First-principles data

Compound; Space group; System; Method; Remark; Result
Nb4Se3S; P-6m2, #187; pressure: 15 GPa; DFT-PBEsol; -; minimum optical phonon frequency ω_min at the Γ point (imaginary modes negative) 92.68 1/cm
CrMnRu2; Amm2, #38; -; DFT (r2SCAN); -; "3d-projected electron count per Cr site in the occupied bands 5.0; centroid of the occupied Cr 3d PDOS (EF = 0) -2.27 eV; 3d-projected electron count per Mn site in the occupied bands 5.6; centroid of the occupied Mn 3d PDOS (EF = 0) -2.90 eV; 4d-projected electron count per Ru site in the occupied bands 7.3; centroid of the occupied Ru 4d PDOS (EF = 0) -2.84 eV"
NbPd9Cu2; P4/mmm, #123; -; DFT (r2SCAN); -; "L* 84; a* -1; CIELAB yellow-blue coordinate b* 6; chroma in the CIE L*a*b* colour space 6"
MnSnS4; P2/m, #10; -; r2SCAN+rVV10; -; total magnetic moment per atom 0.00 μB per atom
Y2Pt4Zn3Al; P-4m2; -; DFT (r2SCAN); -; "ωp 4.90 eV; Fermi-surface rms average of vF 6.07 ×10⁵ m/s; ρ·λ 12.9 ×10⁻¹⁶ Ω m²; smallest principal plasma frequency 4.40 eV; ωp,max 5.14 eV; resistivity × MFP along the best axis 11.2 ×10⁻¹⁶ Ω m²"
AgAuF6; R-3; -; DFT (r2SCAN); -; "wavenumber ν̃ of the most intense IR line 580 1/cm; integrated IR intensity (strongest peak) 589 km/mol; combined IR intensity of all vibrational modes 1515 km/mol; highest longitudinal-optic (LO) polar mode frequency 590 1/cm"
Fr2Na3Cl5; Immm, #71; -; hybrid DFT (HSE06); -; theoretical E_gap 5.56 eV
Ti4SbN2S; P-6m2, #187; -; PET-MAD-S 1.6 (machine-learned potential); -; formation energy per atom -1.50 eV atom⁻¹
Y3RuIn; Fmmm; -; DFT (r2SCAN); -; "spectral extent of optical hyperbolicity 0.00 eV; average interband dielectric loss factor ε″ over the 800–2500 nm band 38"
La3As2; P-3m1; -; r2SCAN+rVV10; -; atomic volume 33.5 Å³/atom
Tl3Mg2VF9; P-3m1, #164; -; r2SCAN+U; -; "theoretical smallest direct band-gap energy Eg,dir 2.05 eV; theoretical band-gap energy (incl. SOC) 1.83 eV"
Bi2O2Te (bismuth oxytelluride); I4/mmm, #139; (103) facet, terminated by O over Bi, from the bulk band edges; hybrid DFT (HSE06); -; surface ionization energy 4.44 eV
CsCl-type HoHg (110) on rhombohedral Bi2Te2S (0001); -; -; r2SCAN+rVV10; -; shortest film–substrate distance 2.80 Å
Ti3VC3N; I4_132, #214; -; DFT (r2SCAN); -; formation energy per atom -1.14 eV atom⁻¹
GeIrTe; P21/c; -; hybrid DFT (HSE06); -; theoretical E_gap 1.32 eV
C30H22; P-1, #2; -; r2SCAN+rVV10; -; conduction-band effective mass 11.00 m₀
ScCuIn5; P4/mmm, #123; -; DFT (r2SCAN); -; "ωp 5.45 eV; Fermi-surface rms average of vF 8.03 ×10⁵ m/s; ρ·λ 14.3 ×10⁻¹⁶ Ω m²; smallest principal plasma frequency 5.26 eV; ωp,max 5.54 eV; resistivity × MFP along the best axis 14.2 ×10⁻¹⁶ Ω m²"
CuMnIn2Te4; I-42m, #121; 300 K; r2SCAN+rVV10; "metallic, and in good metals electrons carry most of the heat; the lattice part leaves out scattering by electrons, so may be too high"; "lattice thermal conductivity κL 1.6 W/m-K; lattice thermal conductivity without isotope scattering 1.6 W/m-K; lattice thermal conductivity κL for 100 nm grains 1.2 W/m-K; phononic thermal diffusivity 1.3 mm²/s; CV 1.26 MJ/(m³ K); anharmonic phonon linewidth as a percentage of phonon frequency (weighted by heat capacity) 2.5"
RhGeTe; Pbca; Rh vacancy; hybrid DFT (HSE06); further charges may be stable; "(+1/0) charge transition level above the VBM 0.28 eV; (+1/0) charge transition level below the CBM 0.38 eV"
Cd2Sn2AsSb3; C2; -; SevenNet-l3i5 (machine-learned potential); -; formation energy per atom -0.08 eV atom⁻¹
V3PtN; Pmmm; -; DFT (r2SCAN); -; absolute local spin moment on V including SOC 0.86 μB
Na3MgHP2O8(010) surface; P-1, #2; terminated by half a layer of NaMg over 2 O; DFT (r2SCAN); -; "energy of filled surface states above the top of the valence band 0.27 eV; average surface stress (fxx + fyy)/2 (positive in tension) -0.9 N/m"
ZnInAsS; R3m, #160; -; strained cells' stresses (r2SCAN+rVV10); -; AMSET input longitudinal modulus 103 GPa
TlHIBr; R3m; -; r2SCAN shifted to the HSE06 gap + SOC; -; "refractive index for 589 nm light polarised normal to the c axis 1.96; n (E ∥ c, λ = 589 nm) 2.19"